First-principles data

| crystal | symmetry | case | functional | remark | result | experiment |
|---|---|---|---|---|---|---|
| Mg4SnO5 | I4 | - | r2SCAN | - | hole effective mass (harmonic mean over directions) 1.117 m0 | - |
| RbKScSbTe4 | P2/m | - | PBEsol | - | bulk modulus 31 GPa | - |
| Nb3RhC | Cmcm | - | r2SCAN | - | resistivity × MFP, worst axis 14.6 ×10⁻¹⁶ Ω m² | - |
| HfRhIrZn | F-43m | - | r2SCAN | - | maximum phonon energy 26 meV | - |
| BeZn2SSe2 | Imm2 | - | PBEsol | - | ⟨ε_∞⟩ 6.592; long-wavelength index of refraction (isotropic average) 2.567 | - |
| LiReO2F4 | P-421m | - | r2SCAN | - | nonlinear optical Miller delta δ_M 0.004 pm/V | - |
| orthorhombic CaVO3 | Pnma | - | r2SCAN | - | cell volume per atom 10.7 Å³ per atom | - |
| CuCoPdO4 | Imma | at 600 K | r2SCAN+U | - | lattice component of thermal conductivity (κ_l) 8.5 W/mK; isotopically pure κ_ph 8.6 W/mK; lattice thermal conductivity of a polycrystal with 100 nm grains 5.6 W/mK; lattice thermal diffusivity 2.3 mm²/s; C_V 3.73 MJ/(m³ K); heat-capacity-weighted anharmonic linewidth (% of frequency) 2.2 | - |
| Ca2HfO4 | Pbam | nitrogen atom occupying an oxygen lattice site, 4g (0.23, 0.04, 0) | r2SCAN with HSE06 band edges | - | zero-phonon line (ZPL) for electron capture at q = 0 3.46 eV; lattice reorganization energy λ (e⁻ capture, initial q = 0) 1.33 eV; average phonon energy ⟨ħω⟩ for electron trapping at a defect of charge 0 50 meV; HR factor S, lower limit (e⁻ capture, charge state 0) 26.6; photoluminescence peak energy for radiative recombination of a conduction-band electron with the defect in charge state 0 2.13 eV | - |
| LiLaGe2 | Pnma | - | r2SCAN | - | reflection dip wavelength λ_dip 720 nm; minimum reflectance of the dip 42 % | - |
| CsCN7 | P212121 | - | r2SCAN | - | elastic constant C11 17.6 GPa; elastic constant C12 9.8 GPa; elastic constant C13 8.1 GPa; elastic constant C22 34.9 GPa; elastic constant C23 6.7 GPa; elastic constant C33 12.7 GPa | - |
| (110)-oriented type-I clathrate Si surface | Pm-3n | half a layer of Si termination above Si and 2 Si, from the bulk band edges | HSE06 | - | surface electron affinity 3.97 eV | Si (diamond, Fd-3m): surface electron affinity 4.01 eV (298 K) |
| Cu2GaBS4 | I-4 | - | PBEsol | - | heat of formation -0.52 eV/atom | - |
| AlGeO3 | P-31m | - | r2SCAN | - | phonon free energy at 50 K 85 meV atom⁻¹; phonon free energy at 100 K 84 meV atom⁻¹; phonon free energy at 200 K 79 meV atom⁻¹; phonon free energy at 298 K 68 meV atom⁻¹; phonon free energy at 600 K 3 meV atom⁻¹; phonon free energy at 1000 K -137 meV atom⁻¹ | - |
| monoclinic Ga2O3 | - | molybdenum atom occupying a gallium lattice site, 4i site at (0.09, 0, 0.29) | r2SCAN with HSE06 band edges | further charges may be stable | unpaired electron count at charge +3 0.00; unpaired electron count at charge +2 1; unpaired electron count at charge +1 2 | - |
| La6Co2C | C2/m | - | r2SCAN+rVV10 | - | net magnetic moment μ 0.05 μ_B/atom | - |
| majindeite (Mg2Mo3O8) | - | aluminum atom occupying a magnesium lattice site, 2b position, (x, y, z) = (1/3, 2/3, 0), growth chemical potentials giving the defect its lowest E_form | r2SCAN with HSE06 band edges | further charges may be stable | E_form at the VBM (q = +1) -1.95 eV | - |
| Ca2Sn3O8 | C2/m | without spin polarization | r2SCAN+rVV10 | - | theoretical density 5.25 g/cm³; E_coh 5.30 eV/atom | - |
| Sr3AuN | Pm-3m | - | PET-OMAD-S (machine-learned potential) | - | lowest optical-branch frequency at the BZ center (negative for an imaginary mode) 38.51 1/cm | - |
| SnGe2Se3 | P3m1 | - | r2SCAN+rVV10 and r2SCAN | signs depend on the cell's orientation | piezoelectric tensor component e15 -3.25 C/m²; piezoelectric tensor component e22 -0.99 C/m²; piezoelectric tensor component e31 -0.15 C/m²; piezoelectric tensor component e33 -3.02 C/m² | - |
| NaSr2OsO6 | P21/c | - | r2SCAN | - | free-carrier plasma frequency 0.32 eV; square root of the mean-square Fermi velocity 0.68 ×10⁵ m/s; λ × ρ_0 357 ×10⁻¹⁶ Ω m²; smallest principal plasma frequency 0.23 eV; ω_p,max 0.37 eV; resistivity scaling figure of merit ρλ for the best axis 287 ×10⁻¹⁶ Ω m² | - |
| Ca3CeTh2P6 | C2/m | - | r2SCAN+rVV10 | - | E_hull 1 meV atom⁻¹; E_coh 5.34 eV/atom; theoretical density 5.01 g/cm³; formation energy with SOC -1.590 eV/atom | - |
| Fe0.5Sc0.5F3 | R-3c | randomly substituted solid solution | r2SCAN+U | - | mean magnitude of m_s(Fe) inside atomic spheres 4.10 Bohr magnetons | - |
| 1:2 ordered perovskite Ba3CoTa2O9 | - | - | r2SCAN+U | - | mean Ba Bader volume 21.3 Å³; mean Co Bader volume 9.2 Å³; mean Ta Bader volume 9.0 Å³; mean O Bader volume 12.8 Å³ | - |